According to DFT-r2SCAN, EuGaSn in P63/mmc has a vibrational entropy (50 K) of 22.2 J/(mol K), a vibrational entropy (100 K) of 56.1 J/(mol K), a vibrational entropy (200 K) of 101.7 J/(mol K), a vibrational entropy (298 K) of 130.5 J/(mol K), a vibrational entropy (600 K) of 182.1 J/(mol K) and a vibrational entropy (1000 K) of 219.9 J/(mol K).
At the DFT-r2SCAN level, thiospinel MnCr2S4 shows a vibrational entropy (50 K) of 9.1 J/(mol K), a vibrational entropy (100 K) of 39.9 J/(mol K), a vibrational entropy (200 K) of 113.4 J/(mol K), a vibrational entropy (298 K) of 170.8 J/(mol K), a vibrational entropy (600 K) of 284.9 J/(mol K) and a vibrational entropy (1000 K) of 372.4 J/(mol K).
According to r²SCAN+rVV10, AgCdGaTe3 in Cm has a vibrational entropy (50 K) of 59.4 J/(mol K), a vibrational entropy (100 K) of 127.2 J/(mol K), a vibrational entropy (200 K) of 218.4 J/(mol K), a vibrational entropy (298 K) of 275.4 J/(mol K), a vibrational entropy (600 K) of 378.0 J/(mol K) and a vibrational entropy (1000 K) of 454.2 J/(mol K).
At the DFT-r2SCAN level, Zr9Mo4Co in P63/mmc shows a vibrational entropy (50 K) of 43 J/(mol K), a vibrational entropy (100 K) of 162 J/(mol K), a vibrational entropy (200 K) of 358 J/(mol K), a vibrational entropy (298 K) of 487 J/(mol K), a vibrational entropy (600 K) of 725 J/(mol K) and a vibrational entropy (1000 K) of 903 J/(mol K).
At the DFT-r2SCAN level, SrZnB2O5 in C2 shows a vibrational entropy (50 K) of 15.3 J/(mol K), a vibrational entropy (100 K) of 48.6 J/(mol K), a vibrational entropy (200 K) of 112.5 J/(mol K), a vibrational entropy (298 K) of 164.7 J/(mol K), a vibrational entropy (600 K) of 282.6 J/(mol K) and a vibrational entropy (1000 K) of 384.3 J/(mol K).
At the DFT-r2SCAN level, BaSr2CuF8 in P-1 shows a vibrational entropy (50 K) of 35 J/(mol K), a vibrational entropy (100 K) of 110 J/(mol K), a vibrational entropy (200 K) of 248 J/(mol K), a vibrational entropy (298 K) of 350 J/(mol K), a vibrational entropy (600 K) of 547 J/(mol K) and a vibrational entropy (1000 K) of 697 J/(mol K).
At the DFT-r2SCAN level, MgScCrS4 in Imma shows a vibrational entropy (50 K) of 9.8 J/(mol K), a vibrational entropy (100 K) of 42.0 J/(mol K), a vibrational entropy (200 K) of 115.5 J/(mol K), a vibrational entropy (298 K) of 173.6 J/(mol K), a vibrational entropy (600 K) of 287.7 J/(mol K) and a vibrational entropy (1000 K) of 375.2 J/(mol K).
According to r²SCAN+U, NiB2S4O16 in C2/c has a vibrational entropy (50 K) of 28 J/(mol K), a vibrational entropy (100 K) of 87 J/(mol K), a vibrational entropy (200 K) of 214 J/(mol K), a vibrational entropy (298 K) of 329 J/(mol K), a vibrational entropy (600 K) of 612 J/(mol K) and a vibrational entropy (1000 K) of 869 J/(mol K).
According to r²SCAN+U+rVV10, Co(H2PO4)2·2H2O in P21/c has a vibrational entropy (50 K) of 21 J/(mol K), a vibrational entropy (100 K) of 69 J/(mol K), a vibrational entropy (200 K) of 170 J/(mol K), a vibrational entropy (298 K) of 258 J/(mol K), a vibrational entropy (600 K) of 479 J/(mol K) and a vibrational entropy (1000 K) of 685 J/(mol K).
According to r²SCAN+rVV10, C7H5CuN3O2 in Pnma has a vibrational entropy (50 K) of 27 J/(mol K), a vibrational entropy (100 K) of 72 J/(mol K), a vibrational entropy (200 K) of 153 J/(mol K), a vibrational entropy (298 K) of 221 J/(mol K), a vibrational entropy (600 K) of 396 J/(mol K) and a vibrational entropy (1000 K) of 567 J/(mol K).
According to DFT-r2SCAN, Hf2Si in I4/mcm has a vibrational entropy (50 K) of 8.1 J/(mol K), a vibrational entropy (100 K) of 30.0 J/(mol K), a vibrational entropy (200 K) of 67.5 J/(mol K), a vibrational entropy (298 K) of 93.9 J/(mol K), a vibrational entropy (600 K) of 143.7 J/(mol K) and a vibrational entropy (1000 K) of 181.5 J/(mol K).
At the DFT-r2SCAN level, B1 HoSe shows a vibrational entropy (50 K) of 13.8 J/(mol K), a vibrational entropy (100 K) of 34.6 J/(mol K), a vibrational entropy (200 K) of 64.2 J/(mol K), a vibrational entropy (298 K) of 83.0 J/(mol K), a vibrational entropy (600 K) of 117.2 J/(mol K) and a vibrational entropy (1000 K) of 142.6 J/(mol K).
At the r²SCAN+rVV10 level, Ho(OH)2Cl in P21/m shows a vibrational entropy (50 K) of 9.0 J/(mol K), a vibrational entropy (100 K) of 30.0 J/(mol K), a vibrational entropy (200 K) of 72.0 J/(mol K), a vibrational entropy (298 K) of 108.0 J/(mol K), a vibrational entropy (600 K) of 186.0 J/(mol K) and a vibrational entropy (1000 K) of 250.8 J/(mol K).
At the r²SCAN+rVV10 level, Cs2CeBr4Cl2 in C2/m shows a vibrational entropy (50 K) of 110.7 J/(mol K), a vibrational entropy (100 K) of 225.0 J/(mol K), a vibrational entropy (200 K) of 364.5 J/(mol K), a vibrational entropy (298 K) of 450.9 J/(mol K), a vibrational entropy (600 K) of 605.7 J/(mol K) and a vibrational entropy (1000 K) of 720.0 J/(mol K).
At the DFT-r2SCAN level, BaV2SiO8 in P-3 shows a vibrational entropy (50 K) of 19 J/(mol K), a vibrational entropy (100 K) of 61 J/(mol K), a vibrational entropy (200 K) of 148 J/(mol K), a vibrational entropy (298 K) of 222 J/(mol K), a vibrational entropy (600 K) of 390 J/(mol K) and a vibrational entropy (1000 K) of 533 J/(mol K).
At the DFT-r2SCAN level, ThSiO4 in I41/amd shows a vibrational entropy (50 K) of 6.6 J/(mol K), a vibrational entropy (100 K) of 26.4 J/(mol K), a vibrational entropy (200 K) of 69.6 J/(mol K), a vibrational entropy (298 K) of 106.8 J/(mol K), a vibrational entropy (600 K) of 191.4 J/(mol K) and a vibrational entropy (1000 K) of 262.2 J/(mol K).
At the DFT-r2SCAN level, CaH2P4O12 in P21/c shows a vibrational entropy (50 K) of 27 J/(mol K), a vibrational entropy (100 K) of 82 J/(mol K), a vibrational entropy (200 K) of 192 J/(mol K), a vibrational entropy (298 K) of 287 J/(mol K), a vibrational entropy (600 K) of 517 J/(mol K) and a vibrational entropy (1000 K) of 726 J/(mol K).
According to DFT-r2SCAN, Rb2BeF4 in Pnma has a vibrational entropy (50 K) of 30.8 J/(mol K), a vibrational entropy (100 K) of 81.9 J/(mol K), a vibrational entropy (200 K) of 158.9 J/(mol K), a vibrational entropy (298 K) of 212.8 J/(mol K), a vibrational entropy (600 K) of 321.3 J/(mol K) and a vibrational entropy (1000 K) of 406.7 J/(mol K).
According to DFT-r2SCAN, CrN in Cmcm has a vibrational entropy (50 K) of 0.4 J/(mol K), a vibrational entropy (100 K) of 3.4 J/(mol K), a vibrational entropy (200 K) of 15.0 J/(mol K), a vibrational entropy (298 K) of 27.2 J/(mol K), a vibrational entropy (600 K) of 55.8 J/(mol K) and a vibrational entropy (1000 K) of 79.8 J/(mol K). In the lab, CrN (Fm-3m) shows a standard entropy of 37.7 J/(mol K) (298 K).
According to DFT-r2SCAN, Na2ZnSi2O6 in Fdd2 has a vibrational entropy (50 K) of 13 J/(mol K), a vibrational entropy (100 K) of 52 J/(mol K), a vibrational entropy (200 K) of 134 J/(mol K), a vibrational entropy (298 K) of 202 J/(mol K), a vibrational entropy (600 K) of 358 J/(mol K) and a vibrational entropy (1000 K) of 487 J/(mol K).
According to r²SCAN+U, Ga2V4O9 in C2/c has a vibrational entropy (50 K) of 8 J/(mol K), a vibrational entropy (100 K) of 39 J/(mol K), a vibrational entropy (200 K) of 141 J/(mol K), a vibrational entropy (298 K) of 240 J/(mol K), a vibrational entropy (600 K) of 464 J/(mol K) and a vibrational entropy (1000 K) of 645 J/(mol K).
At the DFT-r2SCAN level, ScWN3 in P21/m shows a vibrational entropy (50 K) of 5.0 J/(mol K), a vibrational entropy (100 K) of 20.0 J/(mol K), a vibrational entropy (200 K) of 55.5 J/(mol K), a vibrational entropy (298 K) of 87.5 J/(mol K), a vibrational entropy (600 K) of 159.0 J/(mol K) and a vibrational entropy (1000 K) of 218.5 J/(mol K).
According to DFT-r2SCAN, Ba4Cu3ScO9 in Pm-3n has a vibrational entropy (50 K) of 29 J/(mol K), a vibrational entropy (100 K) of 112 J/(mol K), a vibrational entropy (200 K) of 284 J/(mol K), a vibrational entropy (298 K) of 418 J/(mol K), a vibrational entropy (600 K) of 688 J/(mol K) and a vibrational entropy (1000 K) of 899 J/(mol K).
According to DFT-r2SCAN, CuAlTeS in Cc has a vibrational entropy (50 K) of 16.0 J/(mol K), a vibrational entropy (100 K) of 45.2 J/(mol K), a vibrational entropy (200 K) of 93.6 J/(mol K), a vibrational entropy (298 K) of 128.0 J/(mol K), a vibrational entropy (600 K) of 194.4 J/(mol K) and a vibrational entropy (1000 K) of 244.4 J/(mol K).
According to r²SCAN+rVV10, Tm(OH)2Cl in P21/m has a vibrational entropy (50 K) of 8.4 J/(mol K), a vibrational entropy (100 K) of 29.4 J/(mol K), a vibrational entropy (200 K) of 70.8 J/(mol K), a vibrational entropy (298 K) of 106.2 J/(mol K), a vibrational entropy (600 K) of 184.2 J/(mol K) and a vibrational entropy (1000 K) of 249.0 J/(mol K).
According to r²SCAN+rVV10, Ba3Sb2P in P-62m has a vibrational entropy (50 K) of 51.6 J/(mol K), a vibrational entropy (100 K) of 123.0 J/(mol K), a vibrational entropy (200 K) of 215.4 J/(mol K), a vibrational entropy (298 K) of 273.0 J/(mol K), a vibrational entropy (600 K) of 375.6 J/(mol K) and a vibrational entropy (1000 K) of 451.8 J/(mol K).
According to r²SCAN+U, CaCrF6 in R-3 has a vibrational entropy (50 K) of 22.4 J/(mol K), a vibrational entropy (100 K) of 61.6 J/(mol K), a vibrational entropy (200 K) of 138.4 J/(mol K), a vibrational entropy (298 K) of 198.4 J/(mol K), a vibrational entropy (600 K) of 323.2 J/(mol K) and a vibrational entropy (1000 K) of 422.4 J/(mol K).
At the DFT-r2SCAN level, α-SrSi2 shows a vibrational entropy (50 K) of 8.7 J/(mol K), a vibrational entropy (100 K) of 28.8 J/(mol K), a vibrational entropy (200 K) of 64.2 J/(mol K), a vibrational entropy (298 K) of 90.0 J/(mol K), a vibrational entropy (600 K) of 139.5 J/(mol K) and a vibrational entropy (1000 K) of 177.0 J/(mol K).
At the r²SCAN+U level, Sr2InMoO6 in P21/c shows a vibrational entropy (50 K) of 16 J/(mol K), a vibrational entropy (100 K) of 62 J/(mol K), a vibrational entropy (200 K) of 156 J/(mol K), a vibrational entropy (298 K) of 230 J/(mol K), a vibrational entropy (600 K) of 386 J/(mol K) and a vibrational entropy (1000 K) of 508 J/(mol K).
According to r²SCAN+rVV10, ordered Ga0.875Al0.125Sb in F-43m has a vibrational entropy (50 K) of 11.0 J/(mol K), a vibrational entropy (100 K) of 28.6 J/(mol K), a vibrational entropy (200 K) of 55.8 J/(mol K), a vibrational entropy (298 K) of 74.2 J/(mol K), a vibrational entropy (600 K) of 108.0 J/(mol K) and a vibrational entropy (1000 K) of 133.2 J/(mol K).
At the DFT-r2SCAN level, CaCu3Ga2Sb2O12 in Pn-3 shows a vibrational entropy (50 K) of 14 J/(mol K), a vibrational entropy (100 K) of 74 J/(mol K), a vibrational entropy (200 K) of 226 J/(mol K), a vibrational entropy (298 K) of 362 J/(mol K), a vibrational entropy (600 K) of 660 J/(mol K) and a vibrational entropy (1000 K) of 902 J/(mol K).
At the DFT-r2SCAN level, normal spinel Mg2SnO4 shows a vibrational entropy (50 K) of 4.2 J/(mol K), a vibrational entropy (100 K) of 20.3 J/(mol K), a vibrational entropy (200 K) of 67.2 J/(mol K), a vibrational entropy (298 K) of 112.7 J/(mol K), a vibrational entropy (600 K) of 216.3 J/(mol K) and a vibrational entropy (1000 K) of 301.0 J/(mol K).